copper(I) gallium oxide (Pna2$_{1}$), valence-band holes by r2SCAN+SOC (remark: The undoped crystal's own electrons and holes change the coefficient by 10 μV/K or more up to 10²⁰ per cm³ at 600 K and up to 10²¹ at 900 K, and the second set's often at heavier doping and lower temperature too. Those values, of which some even have their sign reversed, hang on the gap, and on giving electrons and holes the same relaxation time. r2SCAN usually makes a gap too narrow. HSE06 gives these bands a gap of 1.53 eV; The holes are so heavy that they may hop rather than move in bands, which the calculation assumes) → Seebeck coefficient (1e+18 cm⁻³ doping, 600 K) -420 μV/K, Seebeck coefficient (1e+19 cm⁻³ doping, 600 K) -350 μV/K, Seebeck coefficient (1e+20 cm⁻³ doping, 600 K) 428 μV/K, Seebeck coefficient (1e+21 cm⁻³ doping, 600 K) 319 μV/K
PtNiO4 (C2/m) by DFT-LDA → mean atomic volume 10.3 Å^3/atom
Ba$_{3}$SeS$_{2}$ (Immm), electrons in the conduction band by r2SCAN+SOC → Seebeck coefficient (1e+18 cm⁻³ doping, 900 K) -643 μV/K, Seebeck coefficient (1e+19 cm⁻³ doping, 900 K) -445 μV/K, Seebeck coefficient (1e+20 cm⁻³ doping, 900 K) -252 μV/K, Seebeck coefficient (1e+21 cm⁻³ doping, 900 K) -92 μV/K
Zr-Ir-Cu compound Zr$_{3}$Ir$_{2}$Cu (Cmmm) by SevenNet-l3i5 (machine-learned potential) (remark: doubtful: it relaxed to a cell whose proportions differ from the given one's by over 8%) → lowest optical phonon frequency at Γ (imaginary shown as negative) -53.96 1/cm
strontium hexafluorozirconate (Fm$\bar{3}$m) by r2SCAN meta-GGA (remark: without LO-TO splitting) → highest phonon wavenumber at q = 0 (without LO–TO splitting) 617 1/cm
NaGdRe4O16·4H2O (P-4n2) by r2SCAN meta-GGA → vib. free energy (50 K) 127 meV per atom, vib. free energy (100 K) 124 meV per atom, vib. free energy (200 K) 112 meV per atom, vib. free energy (298 K) 93 meV per atom, vib. free energy (600 K) 5 meV per atom, vib. free energy (1000 K) -160 meV per atom
CdS$_{6}$I$_{2}$ (C2/m) by r2SCAN+rVV10 shifted to the HSE06 gap → direct absorption onset at α = 1 μm⁻¹ 3.23 eV, computed absorption onset relative to the band gap 0.47 eV, direct absorption onset at α = 10 μm⁻¹ 3.56 eV, linear absorption coefficient (direct transitions, 589 nm) 0.00 per μm, limiting efficiency of a 0.5-micrometre-thick solar cell based on the direct absorption spectrum 2.9 %
Cs$_{2}$ZrI$_{5}$Br (I4mm) by r2SCAN+rVV10 → mean Bader effective charge Q$_{B}$ of Cs 0.84 e, mean Bader effective charge Q$_{B}$ of Zr 2.09 e, mean Bader effective charge Q$_{B}$ of I -0.62 e, mean Bader effective charge Q$_{B}$ of Br -0.66 e
Sr5Se4S (I4/mmm), at 300 K by r2SCAN+rVV10 → cubic anharmonic force as a percentage of the harmonic force at classical thermal displacements 17, four-phonon percentage of the total scattering rate of heat-carrying phonons 13, percentage of κ$_{lat}$ carried by phonon coherences 3
AlVMoO6 (P42nm) by HSE06 hybrid DFT → highest V on-site moment magnitude within atom-centered spheres 0.81 μB, highest Mo on-site moment magnitude within atom-centered spheres 0.53 μB
Bi4Te3Se3 (Cm) by r2SCAN+rVV10 → specific heat c$_{v}$ at 298 K 0.168 J/(g K)
tetragonal CeCu4Al8 (I4/mmm) by r2SCAN meta-GGA → electric field gradient V$_{zz}$ at Cu -2.29 ×10²¹ V/m², Cu quadrupolar asymmetry parameter η$_{Q}$ 0.54, absolute value of eQV_zz/h at the copper nucleus 12.2 MHz, highest nuclear quadrupole resonance frequency of copper 6.38 MHz